DFT-PBEsol gives GaTaO4 in P1 an electron effective mass of 1.42 m_e.
GFN1-xTB (tight binding) gives orthorhombic MoW3S8 in Imm2 ((010) biaxial strain, ε_∥ = -3%, ε_⊥ = 0) (remark: doubtful: it relaxed to a cell whose proportions differ from the given one's by over 8%) an electron effective mass of 0.84 m_e.
DFT-PBEsol predicts that tetragonal Tl2HSCl in P4mm has an electron effective mass of 0.25 m_e.
r2SCAN+U gives tetragonal VBaSi2O7 in I4/m an electron effective mass of 26.00 m_e.
DFT-r2SCAN predicts that LaNd3Al4O12 in R32 has an electron effective mass of 0.87 m_e.
DFT-r2SCAN gives MgZnMo2N4 in P-3m1 (-3.6% uniaxial strain along [0001]) an electron effective mass of 0.51 m_e.
DFT (LDA) gives AlGa5N6 in R3 an electron effective mass of 0.22 m_e.
DFT-r2SCAN predicts that rhombohedral PuSc3Na4S8 in R-3m has an electron effective mass of 4.90 m_e.
r2SCAN+rVV10 gives orthorhombic GaCaBa2Te5 in Cmc2_1 an electron effective mass of 0.73 m_e.
DFT-PBEsol predicts that orthorhombic Zn2BaSi2O7 in Cmcm has an electron effective mass of 0.41 m_e.
GLLB-SC predicts that alpha-WO3 in P4/nmm ([100]–[001] shear strain: +4.5%) (remark: doubtful) has an electron effective mass of 0.37 m_e. In experiments on unstrained WO3 (P21/c), the electron mass is 0.9 m_e (298 K, approximate value).
DFT-r2SCAN predicts that tetragonal Cr2PrNaO8 in I-4m2 has an electron effective mass of 1.30 m_e.